compound & space group & theory & result \\
\hline
In4Te5 & P-3m1 & r2SCAN+rVV10 & flat-surface absorptance averaged over the solar spectrum 53 %; plasmonic figure of merit −ε′/ε″ at 1064 nm 0.61; optical reflectivity at a wavelength of 1064 nm 53 %; visible light transmittance of a film 10 nm thick 29 %; variation of reflectance R with polarisation at 1064 nm 26 points \\
KZr2Te3 & P-6m2, No. 187 & r2SCAN+rVV10 & flat-surface absorptance averaged over the solar spectrum 58 %; plasmonic figure of merit −ε′/ε″ at 633 nm 0.00; optical reflectivity at a wavelength of 633 nm 35 % \\
BaAl2Ge2 & I4/mmm, No. 139 & r2SCAN meta-GGA & flat-surface absorptance averaged over the solar spectrum 58 %; plasmonic figure of merit −ε′/ε″ at 633 nm 0.00; optical reflectivity at a wavelength of 633 nm 42 %; visible light transmittance of a film 10 nm thick 26 %; variation of reflectance R with polarisation at 633 nm 4 points \\
Sc3Hf2Se6 & C2/m, No. 12 & r2SCAN+rVV10 & flat-surface absorptance averaged over the solar spectrum 49 %; plasmonic figure of merit −ε′/ε″ at 633 nm 0.76; optical reflectivity at a wavelength of 633 nm 50 %; visible light transmittance of a film 200 nm thick 0.0 %; variation of reflectance R with polarisation at 633 nm 15 points \\
MgPdSn & Pnma, No. 62 & r2SCAN meta-GGA & flat-surface absorptance averaged over the solar spectrum 29 %; plasmonic figure of merit −ε′/ε″ at 633 nm 1.00; optical reflectivity at a wavelength of 633 nm 71 %; visible light transmittance of a film 10 nm thick 33 %; variation of reflectance R with polarisation at 633 nm 3 points \\
ThIrGa & P-62m, No. 189 & r2SCAN meta-GGA & flat-surface absorptance averaged over the solar spectrum 44 %; plasmonic figure of merit −ε′/ε″ at 800 nm 0.00; optical reflectivity at a wavelength of 800 nm 55 %; visible light transmittance of a film 10 nm thick 26 % \\
Hg5O & R-3m, No. 166 & r2SCAN+rVV10 & flat-surface absorptance averaged over the solar spectrum 41 %; plasmonic figure of merit −ε′/ε″ at 633 nm 1.25; optical reflectivity at a wavelength of 633 nm 39 %; visible light transmittance of a film 10 nm thick 45 %; variation of reflectance R with polarisation at 633 nm 72 points; intermediate-to-maximum principal plasma frequency ratio 0.89 \\
Mg3Hg2In & Pmma, No. 51 & r2SCAN meta-GGA & flat-surface absorptance averaged over the solar spectrum 13 %; plasmonic figure of merit −ε′/ε″ at 250 nm 3.39; optical reflectivity at a wavelength of 250 nm 81 %; visible light transmittance of a film 10 nm thick 30 %; variation of reflectance R with polarisation at 250 nm 1 points \\